Simulation summary

[PET-OMat-S (machine-learned potential)] AlAs₅Ga₅P [P3m1]: heat of formation = -0.4 eV/atom
[r2SCAN] C₂CeNi [Amm2]: heat of formation = -0.3 eV/atom
[r2SCAN+rVV10] AgBa₄BrI₂ [P2/m]: heat of formation = -1.3 eV/atom
[HSE06] Mg₅Sr [F-43m] (remark: doubtful: it includes the strain energy of another functional's geometry): heat of formation = 0.0 eV/atom
[r2SCAN] La₂MgZn₂ [P4/mbm]: heat of formation = -0.3 eV/atom
[r2SCAN] Fe₄MoV₁₅ [P4/mmm]: heat of formation = -0.1 eV/atom
[r2SCAN] Cd₂S₅Te₂Zn₅ [R3m]: heat of formation = -0.8 eV/atom
[r2SCAN+D3(BJ)] MgO₆Ta₂ [Amm2]: heat of formation = -2.9 eV/atom
[r2SCAN] Cu₂F₉HgTl₃ [P-3m1]: heat of formation = -1.8 eV/atom
[r2SCAN0] Ga₂O₆Sr₃ [I4/mmm]: heat of formation = -2.7 eV/atom
[HSE06] AlPd₂Rh [P4/mmm]: heat of formation = -0.6 eV/atom
[r2SCAN] PtRh₂Sc₄Zn [R-3m]: heat of formation = -1.0 eV/atom
[vdW-DF3-opt1] Cu₇Si [Fm-3m]: heat of formation = 0.0 eV/atom
[MS2] chalcopyrite InLiTe₂: heat of formation = -0.6 eV/atom
[r2SCAN] Mo₀.₂₅V₀.₇₅P₄ [C2/c], substitutionally disordered alloy: heat of formation = -0.4 eV/atom
[r2SCAN+U] Cu₃FeGa₂O₉Rh₂ [P-6m2]: heat of formation = -1.3 eV/atom
[r2SCAN] Br₃Ga [P2₁/c]: heat of formation = -0.9 eV/atom; vs observed: Br3Ga (phase not stated): formation enthalpy = -92.4 kcal/mol (298 K)
[SG4] Hf₂Se₃ [R-3] (remark: doubtful: it includes the strain energy of another functional's geometry): heat of formation = -1.3 eV/atom
[MS-B86bl] Ga₃HfTi₂ [P-3m1] (remark: doubtful: it includes the strain energy of another functional's geometry): heat of formation = -0.4 eV/atom
[PET-OMat-S (machine-learned potential)] CrMnPt₆ [P4/mmm]: heat of formation = -0.3 eV/atom
[rMS-RPBEl] Hf₂N₂VZr [Pm] (remark: doubtful: it includes the strain energy of another functional's geometry): heat of formation = -1.0 eV/atom
[r2SCAN] AgGa₃Sn₄Sr₂ [P-4m2]: heat of formation = -0.3 eV/atom
[r2SCAN] AlFe₄Zr [F-43m]: heat of formation = -0.2 eV/atom
[r2SCAN] AgSSe₂SrY [Cmcm]: heat of formation = -1.8 eV/atom